DFT results

We ran HSE06 with spin–orbit coupling on p-type conduction in pyrargyrite (Ag$_{3}$SbS$_{3}$) (space group R3c, no. 161) and found that its thermopower at 900 K for a doping level of 1e+18 cm⁻³ is 553 μV/K, its thermopower at 900 K for a doping level of 1e+19 cm⁻³ is 357 μV/K and its thermopower at 900 K for a doping level of 1e+20 cm⁻³ is 173 μV/K.

We ran HSE06 with spin–orbit coupling on conduction electrons in SrBi$_{2}$F$_{8}$ (space group C2/m, no. 12) and found that its thermopower at 900 K for a doping level of 1e+18 cm⁻³ is -808 μV/K, its thermopower at 900 K for a doping level of 1e+19 cm⁻³ is -610 μV/K, its thermopower at 900 K for a doping level of 1e+20 cm⁻³ is -411 μV/K and its thermopower at 900 K for a doping level of 1e+21 cm⁻³ is -211 μV/K.

When holes in Ba2CaWN4 (space group Fddd) is calculated with HSE06 with spin–orbit coupling, the thermopower at 900 K for a doping level of 1e+18 cm⁻³ is 718 μV/K, the thermopower at 900 K for a doping level of 1e+19 cm⁻³ is 519 μV/K, the thermopower at 900 K for a doping level of 1e+20 cm⁻³ is 322 μV/K and the thermopower at 900 K for a doping level of 1e+21 cm⁻³ is 128 μV/K.

We ran r2SCAN with spin–orbit coupling on holes in GaSe (space group P-6m2) and found that its thermopower at 900 K for a doping level of 1e+18 cm⁻³ is 577 μV/K, its thermopower at 900 K for a doping level of 1e+19 cm⁻³ is 380 μV/K and its thermopower at 900 K for a doping level of 1e+20 cm⁻³ is 191 μV/K.

We ran r2SCAN with spin–orbit coupling on conduction electrons in Sr$_{4}$PdTi$_{3}$O$_{12}$ (space group P$\bar{1}$, no. 2) (remark: The undoped crystal's own electrons and holes change the coefficient by 10 μV/K or more up to 10¹⁸ per cm³ at 900 K, and the second set's often at heavier doping and lower temperature too. Those values hang on the gap, and on giving electrons and holes the same relaxation time. r2SCAN usually makes a gap too narrow) and found that its thermopower at 900 K for a doping level of 1e+18 cm⁻³ is -573 μV/K, its thermopower at 900 K for a doping level of 1e+19 cm⁻³ is -399 μV/K, its thermopower at 900 K for a doping level of 1e+20 cm⁻³ is -211 μV/K and its thermopower at 900 K for a doping level of 1e+21 cm⁻³ is -90 μV/K.

When conduction electrons in Sr$_{3}$InP$_{3}$ (space group Pnma, no. 62) is calculated with r2SCAN with spin–orbit coupling, the thermopower at 900 K for a doping level of 1e+18 cm⁻³ is -579 μV/K, the thermopower at 900 K for a doping level of 1e+19 cm⁻³ is -387 μV/K, the thermopower at 900 K for a doping level of 1e+20 cm⁻³ is -198 μV/K and the thermopower at 900 K for a doping level of 1e+21 cm⁻³ is -47 μV/K.

We ran r2SCAN with spin–orbit coupling on p-type conduction in BaCaMgBi$_{2}$ (space group Cmc2$_{1}$, no. 36) (remark: The undoped crystal's own electrons and holes change the coefficient by 10 μV/K or more up to 10¹⁸ per cm³ at 300 K, up to 10¹⁹ at 600 K and up to 10²⁰ at 900 K, and the second set's often at heavier doping and lower temperature too. Those values, of which some even have their sign reversed, hang on the gap, and on giving electrons and holes the same relaxation time. r2SCAN usually makes a gap too narrow. HSE06 gives these bands a gap of 0.11 eV) and found that its thermopower at 900 K for a doping level of 1e+19 cm⁻³ is 43 μV/K and its thermopower at 900 K for a doping level of 1e+20 cm⁻³ is 129 μV/K.

When electrons in BiAsO4 (space group P21/c) is calculated with r2SCAN with spin–orbit coupling, the thermopower at 900 K for a doping level of 1e+18 cm⁻³ is -718 μV/K, the thermopower at 900 K for a doping level of 1e+19 cm⁻³ is -520 μV/K, the thermopower at 900 K for a doping level of 1e+20 cm⁻³ is -323 μV/K and the thermopower at 900 K for a doping level of 1e+21 cm⁻³ is -136 μV/K.

When p-type conduction in Cu$_{2}$HfSe$_{3}$ (space group C2/m, no. 12) is calculated with r2SCAN with spin–orbit coupling (remark: The undoped crystal's own electrons and holes change the coefficient by 10 μV/K or more up to 10¹⁸ per cm³ at 600 K and up to 10¹⁹ at 900 K, and the second set's often at heavier doping and lower temperature too. Those values, of which some even have their sign reversed, hang on the gap, and on giving electrons and holes the same relaxation time. r2SCAN usually makes a gap too narrow), the thermopower at 900 K for a doping level of 1e+18 cm⁻³ is -66 μV/K, the thermopower at 900 K for a doping level of 1e+19 cm⁻³ is 398 μV/K, the thermopower at 900 K for a doping level of 1e+20 cm⁻³ is 338 μV/K and the thermopower at 900 K for a doping level of 1e+21 cm⁻³ is 161 μV/K.

When conduction electrons in Cs$_{2}$Te$_{3}$ (space group Cmc2$_{1}$, no. 36) is calculated with HSE06 with spin–orbit coupling, the thermopower at 900 K for a doping level of 1e+18 cm⁻³ is -560 μV/K, the thermopower at 900 K for a doping level of 1e+19 cm⁻³ is -387 μV/K, the thermopower at 900 K for a doping level of 1e+20 cm⁻³ is -198 μV/K and the thermopower at 900 K for a doping level of 1e+21 cm⁻³ is -59 μV/K.

When holes in diopside (CaMgSi2O6) (space group C2/c) is calculated with HSE06 with spin–orbit coupling, the thermopower at 900 K for a doping level of 1e+18 cm⁻³ is 829 μV/K, the thermopower at 900 K for a doping level of 1e+19 cm⁻³ is 630 μV/K, the thermopower at 900 K for a doping level of 1e+20 cm⁻³ is 432 μV/K and the thermopower at 900 K for a doping level of 1e+21 cm⁻³ is 236 μV/K.

When p-type conduction in Ba$_{3}$WO$_{6}$ (space group R$\bar{3}$, no. 148) is calculated with HSE06 with spin–orbit coupling (remark: The holes are so heavy that they may hop rather than move in bands, which the calculation assumes), the thermopower at 900 K for a doping level of 1e+18 cm⁻³ is 880 μV/K, the thermopower at 900 K for a doping level of 1e+19 cm⁻³ is 681 μV/K, the thermopower at 900 K for a doping level of 1e+20 cm⁻³ is 483 μV/K and the thermopower at 900 K for a doping level of 1e+21 cm⁻³ is 285 μV/K.

We ran r2SCAN with spin–orbit coupling on holes in yttrium copper tungsten oxide YCuW2O8 (space group P-1, #2) (remark: The undoped crystal's own electrons and holes change the coefficient by 10 μV/K or more up to 10¹⁸ per cm³ at 900 K, and the second set's often at heavier doping and lower temperature too. Those values hang on the gap, and on giving electrons and holes the same relaxation time. r2SCAN usually makes a gap too narrow. HSE06 gives these bands a gap of 2.35 eV) and found that its thermopower at 900 K for a doping level of 1e+18 cm⁻³ is 508 μV/K, its thermopower at 900 K for a doping level of 1e+19 cm⁻³ is 582 μV/K, its thermopower at 900 K for a doping level of 1e+20 cm⁻³ is 387 μV/K and its thermopower at 900 K for a doping level of 1e+21 cm⁻³ is 189 μV/K.

When p-type conduction in Te$_{3}$SeO$_{8}$ (space group P$\bar{1}$, no. 2) is calculated with HSE06 with spin–orbit coupling, the thermopower at 900 K for a doping level of 1e+18 cm⁻³ is 756 μV/K, the thermopower at 900 K for a doping level of 1e+19 cm⁻³ is 558 μV/K, the thermopower at 900 K for a doping level of 1e+20 cm⁻³ is 359 μV/K and the thermopower at 900 K for a doping level of 1e+21 cm⁻³ is 163 μV/K.

We ran r2SCAN with spin–orbit coupling on conduction electrons in Ba$_{2}$MgBi$_{2}$ (space group Cmc2$_{1}$, no. 36) (remark: The undoped crystal's own electrons and holes change the coefficient by 10 μV/K or more up to 10¹⁸ per cm³ at 600 K and up to 10¹⁹ at 900 K, and the second set's often at heavier doping and lower temperature too. Those values hang on the gap, and on giving electrons and holes the same relaxation time. r2SCAN usually makes a gap too narrow. HSE06 gives these bands a gap of 0.47 eV) and found that its thermopower at 900 K for a doping level of 1e+18 cm⁻³ is -142 μV/K, its thermopower at 900 K for a doping level of 1e+19 cm⁻³ is -312 μV/K, its thermopower at 900 K for a doping level of 1e+20 cm⁻³ is -176 μV/K and its thermopower at 900 K for a doping level of 1e+21 cm⁻³ is -69 μV/K.

We ran HSE06 with spin–orbit coupling on p-type conduction in Ag$_{2}$Al$_{2}$Se$_{3}$S (space group C2, no. 5) and found that its thermopower at 900 K for a doping level of 1e+18 cm⁻³ is 783 μV/K, its thermopower at 900 K for a doping level of 1e+19 cm⁻³ is 584 μV/K, its thermopower at 900 K for a doping level of 1e+20 cm⁻³ is 387 μV/K and its thermopower at 900 K for a doping level of 1e+21 cm⁻³ is 194 μV/K.